DFT results

When MgCd3Se2Te2 (Cmmm) is calculated with DFT (LDA), the volume is 23.5 Å³/atom.
We ran rMS-RPBEl on Li3Ga (Fm-3m) and found that its volume is 16.6 Å³/atom.
We ran r²SCAN+rVV10 on monoclinic Pb5SnS2Te4 (Pm) (ε_biax = -1.2% in the (100) plane) and found that its volume is 30.8 Å³/atom.
We ran DFT (LDA) on As4Se3 (R-3m) (at 3 GPa) and found that its volume is 20.3 Å³/atom.